Calculated properties

Crystal	Symmetry	Functional	Remark	Magnetic moment per formula unit [μB]
La₂SeBr₂	R3̄m, no. 166	r2SCAN+rVV10	-	0.00
CaNi	R3̄m, no. 166	r²SCAN	the magnetic order is undecided	0.1
Nd₃GeS₂	Immm, no. 71	r²SCAN	4f moments left out	0.00
Cs2Cu2TeS	Pmmn	r²SCAN	-	0.00
L10 NiFe	P4/mmm	LDA	-	3.08
Mn₂AlGe₂	P4/nmm, no. 129	r²SCAN	the magnetic order is undecided	0.7
FeCr₂Br₆	Pnnm, no. 58	r2SCAN+U+rVV10	-	4.00
NaIn₇Sb₇	P3m1, no. 156	r2SCAN+rVV10	-	0.00
CaPb₂I₆	R3̄m, no. 166	rev-vdW-DF2	-	0.00
Mn₄Al₃Si₅	C2, no. 5	r²SCAN	-	0.00
Ba2SrNp3N8	R3m	r²SCAN	-	1.00
CsGdIr₄Si₄	P4/mmm, no. 123	r²SCAN	-	0.00
FeCo₅Ga₄	P4/mmm, no. 123	r²SCAN	-	6.18
Zr₂FeSb₂	Pmn2₁, no. 31	r²SCAN	-	0.00
FeCrTeO₆	P4₂nm, no. 102	r2SCAN+U	-	2.00
Zr₆ZnN	P1̄, no. 2	r²SCAN	-	0.00